Calculated properties

We ran r²SCAN on rhombohedral Ni₆Sb (space group R-3m) and found that its energy above hull is 115 meV/atom, its cohesive energy is 4.31 eV/atom, its states at Fermi level is 0.83 per eV per atom, its unenhanced Sommerfeld coefficient is 13.65 mJ/(mol K²), its density is 9.62 g/cm³ and its formation energy with spin-orbit coupling is 0.043 eV/atom. When orthorhombic WMoO₄ (space group Cmmm) is calculated with r2SCAN+U, the isochoric heat capacity (50 K) is 12.6 J/(mol K), the isochoric heat capacity (100 K) is 40.2 J/(mol K), the isochoric heat capacity (200 K) is 85.8 J/(mol K), the isochoric heat capacity (298 K) is 111.0 J/(mol K), the isochoric heat capacity (600 K) is 137.4 J/(mol K) and the isochoric heat capacity (1000 K) is 145.2 J/(mol K). When orthorhombic Mg₃TaRh₄ (space group Pmmm) is calculated with r²SCAN, the energy above hull is 30 meV/atom, the cohesive energy is 4.99 eV/atom, the states at Fermi level is 0.34 per eV per atom, the unenhanced Sommerfeld coefficient is 6.32 mJ/(mol K²), the density is 9.14 g/cm³ and the formation energy with spin-orbit coupling is -0.628 eV/atom. We ran r²SCAN on Mg3FeRh4 (space group Pmmm) and found that its energy above hull is 6 meV/atom, its cohesive energy is 4.38 eV/atom, its states at Fermi level is 0.33 per eV per atom, its unenhanced Sommerfeld coefficient is 6.24 mJ/(mol K²) and its density is 7.82 g/cm³.